FeNi2 in I4/mmm by DFT-r2SCAN => formation energy relative to the convex hull 50 meV per atom, cohesive energy 4.73 eV atom⁻¹, electronic density of states at the Fermi level N(EF) 0.61 per eV per atom, bare linear specific-heat coefficient γb 4.32 mJ/(mol K²), mass per unit volume 8.76 g/cc; vs lab value: FeNi2 (awaruite, Pm-3m): density 8.1 g/cm³ (natural mineral, specific gravity, minor Co, S and SiO2)
Rb4AgZn3F12 in Im-3m by DFT-r2SCAN => formation energy relative to the convex hull 19 meV per atom, cohesive energy 3.65 eV atom⁻¹, electronic density of states at the Fermi level N(EF) 0.24 per eV per atom, bare linear specific-heat coefficient γb 11.2 mJ/(mol K²), mass per unit volume 4.98 g/cc
La8Sb3P3 in C2 by r2SCAN+rVV10 => formation energy relative to the convex hull 61 meV per atom, cohesive energy 5.19 eV atom⁻¹, electronic density of states at the Fermi level N(EF) 0.83 per eV per atom, bare linear specific-heat coefficient γb 27.6 mJ/(mol K²), mass per unit volume 6.37 g/cc, formation energy with SOC -1.418 eV atom⁻¹
Hf2MoRu5B2 in P4/mbm by DFT-r2SCAN => formation energy relative to the convex hull 0.0 meV per atom, cohesive energy 6.85 eV atom⁻¹, electronic density of states at the Fermi level N(EF) 0.22 per eV per atom, bare linear specific-heat coefficient γb 5.2 mJ/(mol K²), mass per unit volume 12.08 g/cc, formation energy with SOC -0.627 eV atom⁻¹